- Y5Ge4Te [Pmmn]: r²SCAN unit cell volume 481.4 Å³, number of atoms in the cell 20
- Li4PbO4 (lithium orthoplumbate) [C2/c]: r²SCAN unit cell volume (Z = 4) 369.7 Å³